DFT results

the bands' velocities (r2SCAN, with PBEsol's spin-orbit correction) predicts that Ta2AlC MAX phase (space group P63/mmc) has a plasma frequency (r2SCAN, with any SOC correction) of 4.85 eV.